Crystal	Space group	Case	Functional	Mobility of electrons at 600 K by AMSET along the second-best axis [cm²/(V s)]	Share of polar phonons in the pure crystal's scattering of electrons at 600 K [%]	Rate at which polar phonons scatter electrons in the pure crystal at 600 K [per ps]	Mobility with 10¹⁹ electrons per cm³ at 600 K by AMSET [cm²/(V s)]	Conductivity with 10¹⁹ electrons per cm³ at 600 K by AMSET [S/cm]	Peak power factor with electrons at 600 K by AMSET along the best axis [μW/(cm K²)]
AlSe	P6_3/mmc, no. 194	temperature: 600, carriers: electrons, doping: 19	r²SCAN	41	86	78.3	29	46	23.1